Simulation summary

hybrid DFT (HSE06) gives NaPrMn$_{2}$O$_{6}$ (R32) (remark: 4f moments left out) a magnetic moment per formula unit of 0.00 μB. HSE06+D3 predicts that antimony tritelluride (Pnma) has a magnetic moment per formula unit of 0.00 μB. r2SCAN+D4 gives titanium(III) oxyfluoride (P2$_{1}$/c) (remark: the magnetic order is undecided) a net moment per formula unit of 1.00 μB. DFT (r2SCAN) predicts that Nb$_{4}$Co$_{8}$Ga$_{3}$Si (Pm$\bar{3}$m) has a magnetic moment per formula unit of 9.00 μB. DFT (r2SCAN) predicts that VCoB$_{5}$ (P$\bar{3}$m1) has a total magnetic moment of 0.00 μB/formula unit. DFT (r2SCAN) gives Ba$_{2}$HgSe$_{2}$ (Cmcm) a total spin moment of 0.00 μB per formula unit. DFT (r2SCAN) gives Ge3As2 (C2/m) a total spin moment of 0.00 μB/formula unit. DFT (PBEsol) gives SrCa$_{3}$Y$_{2}$Hf$_{8}$Zn$_{3}$Te$_{6}$ (I4/mmm) a total magnetization of 0.00 μB per formula unit. BLYP gives ferrous bromide (P$\bar{3}$m1) (remark: it relaxed far from the starting structure) a total spin moment per formula unit of 4.00 μB. r2SCAN+rVV10 predicts that Ca3CdZnAs2S2 (R3m) has a net moment per formula unit of 0.00 μB. rev-vdW-DF2 predicts that Tl2Cu3O4 (I4/mmm) has a magnetic moment per formula unit of 0.00 μB. DFT (r2SCAN) predicts that Cl$_{4}$O$_{3}$ (P$\bar{1}$) has a net magnetic moment of 0.00 μB/formula unit. DFT (PBEsol) gives CdGdPd$_{2}$ (Fm$\bar{3}$m) (remark: other calculations of this phase find no net moment) a total spin moment of 7.13 μB/formula unit. DFT (r2SCAN) gives V$_{2}$Ni$_{3}$PtSi$_{6}$ (Fmm2) (remark: another spin order may be lower) a total magnetic moment per formula unit of 1.93 μB. DFT (r2SCAN) gives Sc2AuZn (Fm-3m) a net magnetisation per formula unit of 0.00 Bohr magnetons. hybrid DFT (HSE06) gives MnPt$_{4}$Ni$_{4}$ (I4/mmm) a total spin moment per formula unit of 8.68 μB.